[r2SCAN meta-GGA] Ti₇Ga₄B₈ [P-6m2, no. 187]: cell volume V (Z = 1) = 222.3 Å³, volume per atom = 11.70 Å³
[PBE+D3(BJ)] TaSnSe₄ [P-3m1, no. 164]: cell volume V (6 atoms) = 140.0 Å³, volume per atom = 23.33 Å³
[PET-OMat-S (machine-learned potential)] VFeCoSi [P4222]: cell volume V = 181.4 Å³, number of atoms in the cell = 16
[r2SCAN+D3(BJ)] indium(II) selenide (InSe) [C2/m, no. 12] (remark: doubtful: it relaxed to a cell whose proportions differ from the given one's by over 8%): cell volume V (8 atoms) = 214.8 Å³
[GGA-PBEsol] Mg₂P [Fm-3m, no. 225]: cell volume V = 241.4 Å³, number of atoms in the cell = 12
[r2SCAN meta-GGA] Sc₄Rh₃Cu [P4/mmm, no. 123]: cell volume V = 133.4 Å³, number of atoms in the cell = 8, volume per atom = 16.68 Å³
[r2SCAN+rVV10] ScCu₂ [I4/mmm, no. 139]: cell volume V = 87.96 Å³, number of formula units Z = 2, volume per atom = 14.66 Å³
[r2SCAN meta-GGA] TaRe [Pm-3m, no. 221]: cell volume V = 32.36 Å³, number of formula units Z = 1, volume per atom = 16.18 Å³
[GFN1-xTB (tight binding)] B₃NP₂ [Imm2, no. 44]: cell volume V = 116.9 Å³, number of atoms in the cell = 12
[GGA-PBE] BaSr2Hf3O9 [P-3m1]: cell volume V = 217.4 Å³, number of formula units Z = 1
[MS0] RbTlS [R3m, no. 160]: cell volume V (hexagonal axes) = 314.3 Å³, number of atoms in the cell = 9
[r2SCAN meta-GGA] Ba₂CrO₃ [Immm, no. 71]: cell volume V (Z = 2) = 207.7 Å³, volume per atom = 17.31 Å³
[GGA-PBEsol] Cd₄SeTe₃ [Pm, no. 6]: cell volume V = 261.3 Å³, number of formula units Z = 1, volume per atom = 32.67 Å³
[PET-MAD-S 1.6 (machine-learned potential)] MoV₂C₂ [R-3m, no. 166]: cell volume V (hexagonal axes) = 158.7 Å³, number of formula units Z = 3
[GGA-PBEsol] TmPd2Si2 [I4/mmm]: cell volume V (Z = 2) = 166.2 Å³
[r2SCAN meta-GGA] K₂CdGeCl₆ [R3, no. 146]: cell volume V (hexagonal axes, 30 atoms) = 824.7 Å³